r2SCAN+U+rVV10 run on monoclinic TlSr2MnCl8 in #10 finished: spacing between the uppermost valence band and the next one of like spin = 0.38 eV
r2SCAN+U+rVV10 run on KCu2MoBr8 in P-1 finished: spacing between the uppermost valence band and the next one of like spin = 0.01 eV
r2SCAN+U run on monoclinic Co2Nb2O7 in #12 finished: spacing between the uppermost valence band and the next one of like spin = 0.06 eV
DFT-r2SCAN run on monoclinic TlCuPO4 in #15 finished: spacing between the uppermost valence band and the next one of like spin = 0.00 eV